{"compound": "Cu2FeBr6", "space_group": "C2/c", "method": "r2SCAN+U+rVV10", "minimum Cu–Br interatomic distance [Å]": 2.36, "minimum Fe–Br interatomic distance [Å]": 2.37}